Computed values

Formula  Space group  Method  Result
tetragonal LaFeAl₅  P4/mmm  DFT (r2SCAN)  bare Drude plasma energy 2.68 eV; lowest bare plasma energy over all polarisations 2.61 eV; lowest plasmon frequency 14.76 eV; plasmonic figure of merit −ε′/ε″ at 633 nm 0.05; opaque-surface solar absorptance α_sol 41 %; light transmittance τ_v of a 10 nm layer 20 %
orthorhombic Sc₃Au₄Sn₄  Immm  DFT (r2SCAN)  bare Drude plasma energy 2.88 eV; lowest bare plasma energy over all polarisations 2.19 eV; lowest plasmon frequency 12.77 eV; opaque-surface solar absorptance α_sol 44 %; light transmittance τ_v of a 10 nm layer 18 %; hyperbolic bandwidth 0.00 eV
cubic Ba₂CmReO₆  Fm3̄m  DFT (r2SCAN)  bare Drude plasma energy 1.88 eV; lowest plasmon frequency 0.85 eV; optical transparency window width ΔE above the plasmon 0.90 eV; opaque-surface solar absorptance α_sol 81 %; light transmittance τ_v of a 10 nm layer 83 %; mean imaginary dielectric constant ε₂ due to interband transitions at wavelengths of 800 to 2500 nm 0.06
tetragonal SrMgRhZn₂  P4/mmm  DFT (r2SCAN)  bare Drude plasma energy 4.55 eV; lowest plasmon frequency 11.73 eV; opaque-surface solar absorptance α_sol 54 %; light transmittance τ_v of a 10 nm layer 38 %; hyperbolic bandwidth 0.00 eV; mean imaginary dielectric constant ε₂ due to interband transitions at wavelengths of 800 to 2500 nm 6.6
Au5InGe  P4/mmm  DFT (r2SCAN)  bare Drude plasma energy 7.56 eV; lowest bare plasma energy over all polarisations 6.82 eV; plasmonic figure of merit −ε′/ε″ at 633 nm 1.0; opaque-surface solar absorptance α_sol 25 %; light transmittance τ_v of a 10 nm layer 27 %; hyperbolic bandwidth 0.00 eV
monoclinic Mg₅Rh  C2/m  DFT (r2SCAN)  bare Drude plasma energy 5.17 eV; lowest bare plasma energy over all polarisations 4.35 eV; lowest plasmon frequency 11.16 eV; plasmonic figure of merit −ε′/ε″ at 633 nm 0.40; opaque-surface solar absorptance α_sol 31 %; light transmittance τ_v of a 10 nm layer 20 %
orthorhombic Co₂Pd₂Pt  Immm  DFT (r2SCAN)  bare Drude plasma energy 5.77 eV; lowest bare plasma energy over all polarisations 5.03 eV; plasmonic figure of merit −ε′/ε″ at 633 nm 0.51; opaque-surface solar absorptance α_sol 31 %; light transmittance τ_v of a 10 nm layer 19 %; hyperbolic bandwidth 0.00 eV
Sr2MgAg3Sb4  P-4m2  r2SCAN+rVV10  bare Drude plasma energy 4.32 eV; lowest bare plasma energy over all polarisations 0.35 eV; lowest plasmon frequency 11.94 eV; opaque-surface solar absorptance α_sol 53 %; light transmittance τ_v of a 10 nm layer 31 %; hyperbolic bandwidth 0.98 eV
hexagonal ScNi₃Ge₂  P6/mmm  DFT (r2SCAN)  bare Drude plasma energy 4.50 eV; lowest bare plasma energy over all polarisations 3.29 eV; lowest plasmon frequency 17.85 eV; opaque-surface solar absorptance α_sol 46 %; light transmittance τ_v of a 10 nm layer 28 %; hyperbolic bandwidth 0.00 eV
Ca2PtAu3Al4  P-4m2  DFT (r2SCAN)  bare Drude plasma energy 5.10 eV; lowest bare plasma energy over all polarisations 3.31 eV; lowest plasmon frequency 11.64 eV; plasmonic figure of merit −ε′/ε″ at 633 nm 0.98; opaque-surface solar absorptance α_sol 28 %; light transmittance τ_v of a 10 nm layer 32 %
hexagonal BaAu₆Sb₄  P6̄  DFT (r2SCAN)  bare Drude plasma energy 3.41 eV; lowest bare plasma energy over all polarisations 2.86 eV; lowest plasmon frequency 11.50 eV; plasmonic figure of merit −ε′/ε″ at 633 nm 0.18; opaque-surface solar absorptance α_sol 38 %; light transmittance τ_v of a 10 nm layer 22 %
hexagonal DyMgAg  P6̄2m  DFT (r2SCAN)  bare Drude plasma energy 3.75 eV; lowest bare plasma energy over all polarisations 3.04 eV; lowest plasmon frequency 11.79 eV; plasmonic figure of merit −ε′/ε″ at 633 nm 0.69; opaque-surface solar absorptance α_sol 33 %; light transmittance τ_v of a 10 nm layer 31 %
TiRhSi  Pnma  DFT (r2SCAN)  bare Drude plasma energy 2.67 eV; lowest bare plasma energy over all polarisations 2.25 eV; lowest plasmon frequency 20.05 eV; opaque-surface solar absorptance α_sol 45 %; light transmittance τ_v of a 10 nm layer 20 %; hyperbolic bandwidth 0.00 eV
rhombohedral Fr₂VI₆  R3̄m  r2SCAN+U+rVV10  bare Drude plasma energy 1.43 eV; lowest bare plasma energy over all polarisations 1.38 eV; lowest plasmon frequency 0.88 eV; optical transparency window width ΔE above the plasmon 0.35 eV; opaque-surface solar absorptance α_sol 84 %; light transmittance τ_v of a 10 nm layer 89 %
ScTi2Ni9  P4/mmm  DFT (r2SCAN)  bare Drude plasma energy 3.04 eV; lowest plasmon frequency 11.03 eV; opaque-surface solar absorptance α_sol 38 %; light transmittance τ_v of a 10 nm layer 10 %; hyperbolic bandwidth 0.00 eV; mean imaginary dielectric constant ε₂ due to interband transitions at wavelengths of 800 to 2500 nm 27
orthorhombic Ta₆Rh₅Pt  Immm  DFT (r2SCAN)  bare Drude plasma energy 6.61 eV; lowest bare plasma energy over all polarisations 6.43 eV; lowest plasmon frequency 13.94 eV; opaque-surface solar absorptance α_sol 36 %; light transmittance τ_v of a 10 nm layer 14 %; hyperbolic bandwidth 0.00 eV
Y2Ni4GaSn3  P-4m2  DFT (r2SCAN)  bare Drude plasma energy 4.49 eV; lowest bare plasma energy over all polarisations 3.53 eV; lowest plasmon frequency 14.82 eV; plasmonic figure of merit −ε′/ε″ at 633 nm 0.23; opaque-surface solar absorptance α_sol 42 %; light transmittance τ_v of a 10 nm layer 38 %
orthorhombic YNb₂N₄  Cmcm  DFT (r2SCAN)  bare Drude plasma energy 2.65 eV; lowest bare plasma energy over all polarisations 1.33 eV; lowest plasmon frequency 14.29 eV; opaque-surface solar absorptance α_sol 63 %; light transmittance τ_v of a 10 nm layer 44 %; hyperbolic bandwidth 0.55 eV
cubic Er₄Os₇Ge₆  Im3̄m  DFT (r2SCAN)  bare Drude plasma energy 2.60 eV; lowest plasmon frequency 20.44 eV; opaque-surface solar absorptance α_sol 49 %; light transmittance τ_v of a 10 nm layer 27 %; mean imaginary dielectric constant ε₂ due to interband transitions at wavelengths of 800 to 2500 nm 25
hexagonal Zr₅CuBi₃  P6₃/mcm  DFT (r2SCAN)  bare Drude plasma energy 2.82 eV; lowest bare plasma energy over all polarisations 2.11 eV; lowest plasmon frequency 16.92 eV; opaque-surface solar absorptance α_sol 47 %; light transmittance τ_v of a 10 nm layer 26 %; hyperbolic bandwidth 0.00 eV
hexagonal ThCd₂  P6/mmm  DFT (r2SCAN)  bare Drude plasma energy 5.14 eV; lowest bare plasma energy over all polarisations 3.45 eV; lowest plasmon frequency 12.66 eV; plasmonic figure of merit −ε′/ε″ at 633 nm 0.46; opaque-surface solar absorptance α_sol 33 %; light transmittance τ_v of a 10 nm layer 19 %
tetragonal La₂Pd₂Ga  P4/mbm  DFT (r2SCAN)  bare Drude plasma energy 3.59 eV; lowest bare plasma energy over all polarisations 3.45 eV; lowest plasmon frequency 11.25 eV; plasmonic figure of merit −ε′/ε″ at 633 nm 0.21; opaque-surface solar absorptance α_sol 42 %; light transmittance τ_v of a 10 nm layer 33 %
tetragonal La₅InAl₄  P4/mmm  DFT (r2SCAN)  bare Drude plasma energy 2.91 eV; lowest bare plasma energy over all polarisations 2.60 eV; lowest plasmon frequency 11.89 eV; plasmonic figure of merit −ε′/ε″ at 633 nm 0.20; opaque-surface solar absorptance α_sol 38 %; light transmittance τ_v of a 10 nm layer 19 %
SrCa2Au6  Immm  DFT (r2SCAN)  bare Drude plasma energy 4.37 eV; lowest bare plasma energy over all polarisations 3.94 eV; lowest plasmon frequency 8.93 eV; plasmonic figure of merit −ε′/ε″ at 633 nm 0.07; opaque-surface solar absorptance α_sol 46 %; light transmittance τ_v of a 10 nm layer 34 %